DFT results

Crystal & Case & Functional & Remark & Result \\
\hline
Sb in place of N at the interface of In0.25Ga0.75N on GaN(0001) & 2.85×10¹⁴ per cm² & DFT-r2SCAN & - & dopant energy on the N sublattice deep inside GaN, relative to the primary interface site 0.64 eV; relative energy (N-site substitution in the 6th GaN atomic layer vs. main interfacial site) 0.63 eV; impurity energy on the N sublattice in the fourth atomic plane of GaN, referenced to the principal interfacial site 0.60 eV; site energy when replacing nitrogen in the second atomic layer of GaN, with the main interface site taken as zero 0.48 eV; relative energy E$_{rel}$ at the nitrogen site in the 1st atomic plane of In$_{0.25}$Ga$_{0.75}$N (main interface site taken as zero) 0.00 eV; dopant energy on the N sublattice deep inside In$_{0.25}$Ga$_{0.75}$N, relative to the primary interface site 0.14 eV \\
PtSi(110)/Si$_{0.5}$Ge$_{0.5}$(111) interface with N substituted for Ge or Si & incorporated dose: 1.25x10^14 at/cm2 & DFT-r2SCAN & another sort of site lies lower; an idealized interface; this method failed its lab check & site energy when replacing silicon in the second atomic layer of PtSi, with the main interface site taken as zero 0.36 eV; energy of an interstitial at the interface relative to the main interface site -0.97 eV; dopant energy on the Pt sublattice deep inside PtSi, relative to the primary interface site 0.52 eV; dopant energy on the Si sublattice deep inside PtSi, relative to the primary interface site 3.68 eV \\
copper at an interfacial interstitial position in the NiSi(101)/Si(111) contact & incorporated dose: 1.95x10^14 at/cm2 & DFT-HSE06 & another sort of site lies lower; a lone dopant may differ; an idealized interface; the same calculation in r2SCAN failed its lab check & energy of the interstitial configuration in the interior of silicon, measured from the primary interface site 1.83 eV; energy of an interstitial at the interface relative to the main interface site 0.00 eV; energy difference, bulk interstitial in NiSi minus principal interface site 1.90 eV \\